DFT results

crystal & space group & case & theory & remark & result & experiment \\
\hline
Ce2CmN3 & Immm & - & r²SCAN & - & energy above the convex hull 4 meV per atom; cohesive energy (E$_{coh}$) 6.00 eV per atom; N(E$_{F}$) 0.62 per eV per atom; Sommerfeld parameter γ from the bare DOS at E$_{F}$ 1.74 ×10⁻⁴ k_B/K per atom; mass per unit volume 9.70 g/cm^3; total magnetic moment 0.00 μB per formula unit & - \\
Zr$_{20.5}$Ta$_{11}$O$_{68.5}$ glass & - & - & r2SCAN+rVV10 & a learned potential made the glass & S$_{vib}$(300 K) 2.31 k_B per atom; vibrational zero-point energy 69.7 meV per atom & - \\
Yb5Ni4Ge10 & P4/mbm & - & r²SCAN & - & energy above the convex hull 23 meV per atom; cohesive energy (E$_{coh}$) 4.17 eV per atom; N(E$_{F}$) 0.74 per eV per atom; Sommerfeld parameter γ from the bare DOS at E$_{F}$ 33.2 mJ/(mol K²); mass per unit volume 9.01 g/cm^3; heat of formation with spin-orbit effects included -0.635 eV per atom & - \\
CHfRu$_{3}$ & Pm-3m & - & r²SCAN & - & energy above the convex hull 36 meV per atom; cohesive energy (E$_{coh}$) 6.97 eV per atom; N(E$_{F}$) 0.26 per eV per atom; Sommerfeld parameter γ from the bare DOS at E$_{F}$ 3.10 mJ/(mol K²); mass per unit volume 12.25 g/cm^3; heat of formation with spin-orbit effects included -0.396 eV per atom & - \\
Ag$_{3}$Al$_{4}$Ti & P4/mmm & - & PBEsol+DMFT & - & electronic specific-heat coefficient γ 9.872 mJ/(mol K²) & - \\
Th2Zn17-type Fe$_{17}$Y$_{2}$ & - & - & r²SCAN & - & energy above the convex hull 12 meV per atom; cohesive energy (E$_{coh}$) 4.61 eV per atom; N(E$_{F}$) 0.49 per eV per atom; Sommerfeld parameter γ from the bare DOS at E$_{F}$ 21.8 mJ/(mol K²); mass per unit volume 7.16 g/cm^3 & Fe17Y2 (Th2Ni17 type, P63/mmc): density = 7.266 g/cm³ (X-ray density) \\
PdRuSi & F-43m & - & PBEsol+DMFT & - & electronic specific-heat coefficient γ 6.267 mJ/(mol K²) & - \\
AsAuBaSn$_{2}$ & Cmcm & - & r2SCAN+rVV10 & - & energy above the convex hull 101 meV per atom; cohesive energy (E$_{coh}$) 3.77 eV per atom; N(E$_{F}$) 0.29 per eV per atom; Sommerfeld parameter γ from the bare DOS at E$_{F}$ 3.40 mJ/(mol K²); mass per unit volume 7.57 g/cm^3; heat of formation with spin-orbit effects included -0.564 eV per atom & - \\
AuCo$_{4}$Ru$_{4}$ & I4/mmm & - & PBEsol+DMFT & - & electronic specific-heat coefficient γ 39.807 mJ/(mol K²) & - \\
Ge$_{3}$V$_{5}$ & P6$_{3}$/mcm & ε_[1-100] = +1%, uniaxial & PBEsol+DMFT & - & electronic specific-heat coefficient γ 28.872 mJ/(mol K²) & - \\
Ti2Pd8Au & C2/m & - & r²SCAN & - & energy above the convex hull 64 meV per atom; cohesive energy (E$_{coh}$) 4.61 eV per atom; N(E$_{F}$) 0.58 per eV per atom; Sommerfeld parameter γ from the bare DOS at E$_{F}$ 15.1 mJ/(mol K²); mass per unit volume 11.32 g/cm^3; heat of formation with spin-orbit effects included -0.463 eV per atom & - \\
Ge$_{3}$IrLa & I4mm & - & ab initio molecular dynamics (r2SCAN, at a learned potential's melting point) & - & ΔH$_{fus}$ (AIMD) 181.0 kJ/mol; relative volume change upon fusion 11.6 %; mean atomic volume of the crystal at the computed melting point from first-principles molecular dynamics 21.08 Å3/atom; ρ$_{liq}$ at the calculated T$_{m}$ (AIMD) 7.75 g/cm^3; atom-averaged self-diffusivity of the melt at the predicted melting point from first-principles molecular dynamics 2.4 10⁻⁵ cm²/s; N(E$_{F}$) of the liquid at the calculated T$_{m}$ (AIMD) 0.53 per eV and atom & - \\
FeTa$_{5}$ & P4/mmm & (101) slab, 9.1 Å thick layer & PBEsol+DMFT & - & electronic specific-heat coefficient γ 17.448 mJ/(mol K²) & - \\
alpha-cobalt (Co) & P6$_{3}$/mmc & - & PBEsol+DMFT & - & electronic specific-heat coefficient γ 12.55 mJ/(mol K²) & Sommerfeld coefficient = 4.7 mJ/(mol K²) (hex) \\
Se$_{3}$Ti$_{2}$ & R-3m & - & PBEsol+DMFT & - & electronic specific-heat coefficient γ 8.745 mJ/(mol K²) & - \\
GeNiSi$_{2}$Sr & I4mm & - & r²SCAN & - & energy above the convex hull 58 meV per atom; cohesive energy (E$_{coh}$) 4.38 eV per atom; N(E$_{F}$) 0.32 per eV per atom; Sommerfeld parameter γ from the bare DOS at E$_{F}$ 3.75 mJ/(mol K²); mass per unit volume 5.17 g/cm^3 & - \\
CaGa$_{3}$Pd$_{2}$ & P6/mmm & - & PET-OMAD-S (machine-learned potential) & - & entropy at 298.15 K 234.42 J/(mol K) & - \\
PtIn2 & C2/m & - & r²SCAN & - & energy above the convex hull 105 meV per atom; cohesive energy (E$_{coh}$) 4.00 eV per atom; N(E$_{F}$) 0.33 per eV per atom; Sommerfeld parameter γ from the bare DOS at E$_{F}$ 2.31 mJ/(mol K²); mass per unit volume 11.25 g/cm^3; heat of formation with spin-orbit effects included -0.481 eV per atom & PtIn2 (damiaoite, Fm-3m): density = 10.94 g/cm³ \\
CdMgS$_{2}$ & I-42d & - & PBEsol & - & frequency of the lowest Γ-point optical mode (negative values denote imaginary frequencies) 63.35 cm-1; ⟨ε$_{∞}$⟩ 5.008; average linear CTE at 300 K 3.364 ppm/K; Gruneisen gamma at 300 K 0.380; isobaric heat capacity C$_{p}$ at T = 300 K 90.24 J/(mol K); entropy at 298.15 K 125.08 J/(mol K) & - \\
Al$_{2}$NY$_{6}$ & Fm-3m & - & PBEsol & - & frequency of the lowest Γ-point optical mode (negative values denote imaginary frequencies) 51.61 cm-1; average linear CTE at 300 K 10.25 ppm/K; Gruneisen gamma at 300 K 1.227; isobaric heat capacity C$_{p}$ at T = 300 K 216.36 J/(mol K); entropy at 298.15 K 308.79 J/(mol K) & - \\
Bi$_{2}$ClO$_{4}$Sm & P4/mmm & - & r²SCAN & - & vibrational entropy S$_{vib}$ at T = 50 K 24.8 J/(mol K); vibrational entropy S$_{vib}$ at T = 100 K 74.4 J/(mol K); vibrational entropy S$_{vib}$ at T = 200 K 157.6 J/(mol K); vibrational entropy S$_{vib}$ at T = 298 K 221.6 J/(mol K); vibrational entropy S$_{vib}$ at T = 600 K 349.6 J/(mol K); vibrational entropy S$_{vib}$ at T = 1000 K 448.8 J/(mol K) & - \\
Al$_{16}$Ni$_{3}$Zr$_{4}$ & P4/mmm & - & r²SCAN & - & energy above the convex hull 83 meV per atom; cohesive energy (E$_{coh}$) 4.58 eV per atom; N(E$_{F}$) 0.40 per eV per atom; Sommerfeld parameter γ from the bare DOS at E$_{F}$ 21.8 mJ/(mol K²); mass per unit volume 4.34 g/cm^3 & - \\
Ag$_{2}$Ba$_{3}$In & P4/mmm & - & r²SCAN & - & energy above the convex hull 39 meV per atom; cohesive energy (E$_{coh}$) 2.71 eV per atom; N(E$_{F}$) 0.72 per eV per atom; Sommerfeld parameter γ from the bare DOS at E$_{F}$ 10.26 mJ/(mol K²); mass per unit volume 5.79 g/cm^3 & - \\
NiPtRhZr & Pmmm & - & r²SCAN & - & energy above the convex hull 0.0 meV per atom; cohesive energy (E$_{coh}$) 6.19 eV per atom; N(E$_{F}$) 0.47 per eV per atom; Sommerfeld parameter γ from the bare DOS at E$_{F}$ 4.48 mJ/(mol K²); mass per unit volume 12.53 g/cm^3; heat of formation with spin-orbit effects included -0.815 eV per atom & - \\